Simulation summary

K2PdBr2Cl4 (#139); r²SCAN+rVV10; magnitude of CQ(Br): 416 MHz; highest Br NQR frequency: 208 MHz; zz component of the Cl electric-field-gradient tensor in its principal axis system: 26.1 ×10²¹ V/m²; electric field gradient asymmetry η at the chlorine nucleus: 0.01; magnitude of CQ(Cl): 51.5 MHz; highest Cl NQR frequency: 25.7 MHz
La3ZnAl2 (#164); DFT-r2SCAN (remark: metallic, and in good metals electrons carry most of the heat); B/G ratio: 1.77; longitudinal acoustic velocity: 3.98 km s⁻¹; shear wave velocity: 2.26 km s⁻¹; average elastic wave velocity vm: 2.51 km s⁻¹; TD: 248 K; minimum lattice thermal conductivity κ_min: 0.52 W/(m K)
Rb2RhF6(11-20) surface (#164), thickness t = 5.9 Å; r²SCAN+D3(BJ); E_vac − E_VBM: 6.01 eV
K4CuSi2O7 (P-1); r²SCAN+U; theoretical smallest direct band-gap energy Eg,dir: 2.22 eV
Ba2MnTaO6 (#139); r²SCAN+U and HSE06; strongest infrared line wavenumber: 234 cm⁻¹; highest infrared intensity among the vibrational modes: 5353 km/mol; summed IR intensity ΣI_IR: 13056 km/mol; maximum polar-mode LO frequency ωLO: 736 cm⁻¹
In2Se2S (#12), holes; r²SCAN+SOC; maximum S²σ/τ at room temperature: 27 ×10¹⁰ W/(m K² s); maximum S²σ/τ at 600 K: 40 ×10¹⁰ W/(m K² s); maximum S²σ/τ at 900 K: 48 ×10¹⁰ W/(m K² s)
GeSiS4 (#82), N on the S site (N_S); r²SCAN with HSE06 band edges; free-to-bound emission linewidth at room temperature (electron capture in charge state 0): 0.50 eV
monoclinic WO2 (P21/c); vdW-DF2; magnetic moment: 0.00 μ_B/atom
Ba2HfTiO6 (P4mm), Ba vacancy; r²SCAN with HSE06 band edges; number of unpaired electrons in the +2 charge state: 0.00; number of unpaired electrons in the +1 charge state: 1; number of unpaired electrons in the 0 charge state: 0.00; number of unpaired electrons in the -2 charge state: 0.00
perovskite LaTmO3, missing O atom (v_O), Wyckoff position 4c at (0.45, 0.25, 0.62), growth conditions giving the defect its lowest formation energy; r²SCAN with HSE06 band edges (remark: further charges may be stable); ΔEf(q = +2) with the Fermi energy at the VBM: -6.62 eV; ΔEf(q = +1) with the Fermi energy at the VBM: -3.38 eV; ΔEf(q = 0) with the Fermi energy at the VBM: 0.92 eV; ΔEf(q = -1) with the Fermi energy at the VBM: 6.46 eV; ΔEf(q = -2) with the Fermi energy at the VBM: 12.03 eV
Ag2MgSnS4 (#82), missing Sn atom (v_Sn), under the most favorable growth conditions for the defect; r²SCAN with HSE06 band edges; ΔEf(q = +2) with the Fermi energy at the VBM: 1.27 eV; ΔEf(q = +1) with the Fermi energy at the VBM: 2.83 eV; ΔEf(q = -1) with the Fermi energy at the VBM: 3.67 eV; ΔEf(q = -2) with the Fermi energy at the VBM: 5.19 eV
Hf2PdSb3(100) surface (#115), outermost layer HfSb2, subsurface HfPdSb; DFT-r2SCAN; work function Φ: 4.39 eV
cubic ZnSe(110) covered by orthorhombic NiSi(001); r²SCAN+rVV10 with HSE06 band edges (remark: this method failed a lab check: a barrier's change between two metals on one substrate); n-SBH: 1.14 eV; p-SBH: 1.20 eV
ScZr2Ir3 (#123); DFT-r2SCAN; density of states at the Fermi level: 0.60 per eV per atom
F-samarium disilicate; DFT-r2SCAN; Sm 5d orbital occupancy per atom: 1.1; occupied Sm 5d band center relative to the valence band maximum: -2.51 eV; Si 3p orbital occupancy per atom: 0.9; occupied Si 3p band center relative to the valence band maximum: -3.71 eV; O 2p orbital occupancy per atom: 5.0; occupied O 2p band center relative to the valence band maximum: -2.06 eV
Zn2Si2As3P (#5), missing P atom (v_P), under the most favorable growth conditions for the defect; r²SCAN with HSE06 band edges (remark: further charges may be stable); ΔEf(q = +1) with the Fermi energy at the VBM: 1.62 eV; ΔEf(q = 0) with the Fermi energy at the VBM: 2.42 eV; ΔEf(q = -1) with the Fermi energy at the VBM: 3.19 eV; ΔEf(q = -2) with the Fermi energy at the VBM: 4.64 eV; ΔEf(q = -3) with the Fermi energy at the VBM: 6.52 eV
La6In2CO (#225); DFT-r2SCAN; wavelength of the reflectance dip: 540 nm; reflectance R(λ_dip): 47 %
Ba4ZrN4 (#2), at T = 300 K; DFT-r2SCAN; cubic-to-harmonic force ratio in percent at classical thermal displacements: 16; four-phonon scattering as a percentage of all scattering of heat-carrying phonons: 21; tunnelling contribution as a percentage of thermal conductivity: 38
BaCu4Al2 (#140); DFT-r2SCAN; CIE 1976 lightness: 75; a*: 1; yellowness (b*): 1; C* (CIELAB color): 1
K2HgPbO4 (#10); evGW@r²SCAN; theoretical bandgap energy: 1.53 eV
BaTm2O4 (#63), Ca on the Tm site (Ca_Tm); the study of a defect (r²SCAN, against HSE06's band edges, with one trapped carrier's self-interaction removed); E_form (mid-gap Fermi level, growth conditions favoring the defect): -0.16 eV
SrEuGe2N4 (#82); r²SCAN+U; total magnon bandwidth W_mag: 0.61 meV; Aex: 0.04 pJ/m
Ba3Cu2Ga2 (#12); DFT-r2SCAN; reflectivity at 450 nm: 44 %; reflectivity at 550 nm: 53 %; reflectivity at 633 nm: 56 %; reflectivity at 650 nm: 56 %
Zn4Be3Si3O12S (P-43n); DFT-r2SCAN; phonon free energy at 50 K: 91 meV per atom; phonon free energy at 100 K: 90 meV per atom; phonon free energy at 200 K: 83 meV per atom; phonon free energy at 298 K: 71 meV per atom; phonon free energy at 600 K: 2 meV per atom; phonon free energy at 1000 K: -141 meV per atom